First-principles data

Crystal  Space group  Case  Method  Result
ScZn2  P6/mmm  -2% biaxial strain in the (0001) plane  HSE06  computed band gap Eg 0.00 eV
cubic TmBe₁₃  Fm3̄c  -  r2SCAN  C11 315 GPa; C12 15.6 GPa; C44 123 GPa
Sc2ZrZn8  Immm  -  r2SCAN  perceptual lightness L* 78; CIELAB a* (+ red, − green) 0.00; CIELAB b* (+ yellow, − blue) 3; C* 3
triclinic Ni₂SbO₃  P1̄  -  r2SCAN+U  splitting between the top valence band and the next same-spin band 0.00 eV